Within DFT-r2SCAN, RbMnHg3F9 (space group P-6c2) is found to have a total magnetic moment of 0.00 μB per formula unit.

Ta₂MoN₅ (space group C2) was studied in DFT-r2SCAN, where its total magnetic moment equals 0.00 μB per formula unit.

Within DFT-r2SCAN, HgTiO₃ (space group R-3) is found to have a total magnetic moment of 0.00 μB per formula unit.

Within DFT-r2SCAN, SrRhSn (space group P4/nmm) is found to have a total magnetic moment of 0.00 μB per formula unit.

Ba2V2OSe2F2 (space group I4/mmm) was studied in DFT-r2SCAN, where its total magnetic moment equals 0.00 μB per formula unit.

BaTiO₂(O₂) (space group Pna2₁) was studied in DFT-r2SCAN, where its total magnetic moment equals 0.00 μB per formula unit.

Y₃Cu₃Sb₄ (space group I-43d) was studied in DFT-r2SCAN, where its total magnetic moment equals 0.00 μB per formula unit.

Within r²SCAN+rVV10, Ba₄AuSe₃ (space group Pmmm) is found to have a total magnetic moment of 0.41 μB per formula unit.

La₂CoGaSn (space group P4/mmm) was studied in DFT-r2SCAN, where its total magnetic moment equals 0.00 μB per formula unit.

Within DFT-PBEsol, GdNiSb (space group F-43m) (remark: other calculations of this phase find no net moment) is found to have a total magnetic moment of 7.00 μB per formula unit.

Within SCAN, Ce3Al (space group P63/mmc) is found to have a total magnetic moment of 4.10 μB per formula unit.

YZrI₆ (space group P-62m) was studied in r²SCAN+rVV10, where its total magnetic moment equals 0.00 μB per formula unit.

Li₂P₂S₆ (space group C2/m) was studied in DFT-r2SCAN, where its total magnetic moment equals 0.00 μB per formula unit.

Within r²SCAN+U, Mn₂FeNbO₆ (space group R3) is found to have a total magnetic moment of 0.00 μB per formula unit.

Within PBEsol+SOC, Co₂Ni (space group I4₁/amd) is found to have a total magnetic moment of 3.89 μB per formula unit.

HgZn2S3 (space group Cc) was studied in r²SCAN+rVV10, where its total magnetic moment equals 0.00 μB per formula unit.

oP10-FeB₄ was studied in DFT-r2SCAN (remark: the magnetic order is undecided), where its total magnetic moment equals 0.18 μB per formula unit.

In₄SnSe₄ (space group Pa-3) was studied in r²SCAN+rVV10, where its total magnetic moment equals 0.00 μB per formula unit.

Within r²SCAN+rVV10, KSbTe (space group P2₁/m) is found to have a total magnetic moment of 0.00 μB per formula unit.

FeCoAl₂ (space group P4/mmm) was studied in DFT-r2SCAN, where its total magnetic moment equals 0.00 μB per formula unit.

CdClF (space group R-3m) was studied in rev-vdW-DF2, where its total magnetic moment equals 0.00 μB per formula unit.

Within DFT-r2SCAN, MnNi₅P (space group P4/mmm) is found to have a total magnetic moment of 4.47 μB per formula unit.

Within DFT-r2SCAN, UIr₂ (space group Fd-3m) is found to have a total magnetic moment of 2.08 μB per formula unit.

Within DFT-r2SCAN, LaAuSi (space group P-6m2) is found to have a total magnetic moment of 0.00 μB per formula unit.